Calculations on orthorhombic MgZnSe₂ [Pmn2₁, #31] with r2SCAN+rVV10 and r2SCAN yield an electron Fröhlich coupling constant of 0.546, an electron polaron binding energy of 20 meV, a polaron mass for electrons of 0.19 m₀, a Fröhlich α (holes) of 1.26, a hole-polaron binding energy E_b of 46 meV and a mean LO phonon frequency ω_LO of 36 meV.